Calculations on In at the Cd position (In_Cd) in stannite Cu₂CdSiTe₄ with r2SCAN+rVV10 with HSE06 band edges yield a unpaired electrons (charge +1) of 0.00, a unpaired electrons (charge 0) of 1 and a unpaired electrons (charge -1) of 0.00. With r2SCAN+rVV10 shifted to the HSE06 gap, we obtain for Sr₆BiSb₂P [P2₁/c, #14] a refractive index at 589 nm (at 8° from a) of 3.43, a refractive index at 589 nm (along b) of 3.60 and a refractive index at 589 nm (nearly perpendicular to the ab plane) of 3.79. Calculations on the N-N pair (N_O–N_O) in rutile tin(IV) oxide [P4₂/mnm, #136] with hybrid DFT (HSE06) yield a net spin moment (charge +3) of 1 μB, a net spin moment (charge +2) of 2 μB, a net spin moment (charge 0) of 2 μB, a net spin moment (charge -1) of 1 μB and a net spin moment (charge -2) of 0 μB. Calculations on Cs₃PaTe₄ [Cmmm, #65] with r2SCAN+rVV10 yield a bulk over shear modulus of 1.99, a longitudinal sound speed of 2.53 km/s, a transverse sound speed of 1.38 km/s, a mean sound speed of 1.54 km/s, a Debye temperature of 128 K and a minimum lattice thermal conductivity of 0.23 W/(m K).